Simulation summary

rhombohedral CaZrAs₂ (space group #166) by r²SCAN -> product of resistivity and electron mean free path along the least favourable axis 85.4 ×10⁻¹⁶ Ω m²
orthorhombic Ca₄Ni₁₃C₄ (space group #65) by r²SCAN -> partial DOS of Ca 3d states at E_F per eV and Ca atom 0.15, partial DOS of Ni 3d states at E_F per eV and Ni atom 0.63, partial DOS of C 2p states at E_F per eV and C atom 0.25
rhombohedral Hf₂InN (space group #166), point defect C_N, on 1 of 7 sublattice sites by r²SCAN -> lattice parameter along the a axis 3.230 Å, unit cell dimension c 22.37 Å, ⟨d⟩ from the doped site to its 6 NNs 2.255 Å, relative change in mean atomic volume 0.526 %
orthorhombic Rb₂NaAgTiSe₄ (space group #21) by r²SCAN -> electron effective mass m* 1.39 mₑ
Hf₂₁.₂Nb₁₀.₄O₆₈.₄ glass by r2SCAN+rVV10 (remark: a learned potential made the glass; this method failed its lab check; its conductivities tend to be low) -> κ at 300 K in the Allen-Feldman model 0.814 W/m-K, coefficient of thermal diffusivity at 300 K 0.335 mm²/s
tetragonal SrCaMnO₄ (space group #107) by r²SCAN -> heat of formation -2.8 eV/atom
BaMg3Al (space group P21/m) by r²SCAN -> mean atomic volume 29 Å3/atom
orthorhombic RbCa₂Cl₅ (space group #71) by r2SCAN+rVV10 -> hole effective mass along [100] 4.7 mₑ, c-axis hole effective mass 14 mₑ, b-axis hole mass m_h,b 17 mₑ
schmitterite (UTeO₅) by r2SCAN+rVV10 -> number of electrons in occupied 5p states per Te atom 1.8, occupied Te 5p band center relative to the valence band maximum -4.10 eV, number of electrons in occupied 2p states per O atom 4.7, occupied O 2p band center relative to the valence band maximum -2.48 eV
MgNbFe4 (space group F-43m) by r²SCAN -> μ_0M_s 1.03 T, spin polarization at the Fermi level 41 %
tetragonal Hf₂ZrSi₂ (space group #127) by r2SCAN, Reuss's bound at 300 K -> r2SCAN Reuss-averaged bulk modulus at 300 K 139.3 GPa
KTaO₃/K₀.₅Ag₀.₅Ta₀.₅Nb₀.₅O₃ heterojunction (substrate: NdScO₃(001)) by a dielectric-dependent hybrid with spin–orbit coupling -> VBM of KTaO₃ relative to K₀.₅Ag₀.₅Ta₀.₅Nb₀.₅O₃ -0.329 eV, computed bandgap of KTaO₃ 3.717 eV, computed bandgap of K₀.₅Ag₀.₅Ta₀.₅Nb₀.₅O₃ 3.090 eV
orthorhombic Mg₂OSe (space group #59), point defect Al_Mg, 2b lattice site, (x, y, z) = (0.25, 0.75, 0.45), growth limit where this defect forms most easily by r2SCAN with HSE06 band edges (remark: further charges may be stable) -> formation energy ΔE_f with the Fermi level at the center of the bandgap 0.44 eV
monoclinic Sc₂W₂C₃ (space group #12) by r²SCAN -> ⟨ε_2^inter⟩ (800–2500 nm) 29
trigonal PtAgAu (space group #156) by HSE06 -> computed band-gap energy 0.0 eV
BaGe (space group Cmcm), holes by r2SCAN with spin–orbit coupling (remark: The undoped crystal's own electrons and holes change the coefficient by 10 μV/K or more up to 10²⁰ per cm³ at 300 K, up to 10²¹ at 600 K and up to 10²¹ at 900 K, and the second set's often at heavier doping and lower temperature too. Those values, of which some even have their sign reversed, hang on the overlap, and on giving electrons and holes the same relaxation time. r2SCAN can close a real gap. HSE06 gives these bands no gap) -> Seebeck coefficient (1e+18 cm⁻³ doping, 900 K) -19 μV/K, Seebeck coefficient (1e+19 cm⁻³ doping, 900 K) -19 μV/K, Seebeck coefficient (1e+20 cm⁻³ doping, 900 K) -15 μV/K, Seebeck coefficient (1e+21 cm⁻³ doping, 900 K) 12 μV/K
Sc3GaO6 (space group R-3) by Meep, on r2SCAN with the gap of HSE06 -> flat-lens zone efficiency η under 365 nm illumination 56.3 %
orthorhombic Sc₂AlB₆ (space group #55) by r²SCAN -> total magnetic moment per atom 0.0 Bohr magnetons per atom
monoclinic TlInCr₂O₈ (space group #12) by r²SCAN -> mean atomic volume 16 Å3/atom
UNi2In (space group Fm-3m) by r²SCAN -> partial DOS of U 6d states at E_F per eV and U atom 0.66, partial DOS of U 5f states at E_F per eV and U atom 2.03, partial DOS of Ni 3d states at E_F per eV and Ni atom 0.71, partial DOS of In 5s states at E_F per eV and In atom 0.007, partial DOS of In 5p states at E_F per eV and In atom 0.55
amorphous 95SiO2-5TiO2 (mol%) by r2SCAN+rVV10 (remark: a learned potential made the glass; the cells have voids) -> mean Born charge of O -1.63 e, mean Born charge of Si 3.25 e, mean Born charge of Ti 3.60 e
orthorhombic ZrMo (space group #74) by r²SCAN -> partial DOS of Zr 4d states at E_F per eV and Zr atom 0.77, partial DOS of Mo 4d states at E_F per eV and Mo atom 0.81
Li(110)/Y₂C₃(110) by r2SCAN+rVV10 -> work of separation W_sep 1.60 J/m², shortest distance across the interface 2.10 Å, work function of Li minus that of Y₂C₃ 0.636 eV
Mg4Ag5 (space group Immm) by r²SCAN -> number of electrons in occupied 4d states per Ag atom 9.9, DOS-weighted average of E − E_F over occupied Ag 4d states -5.15 eV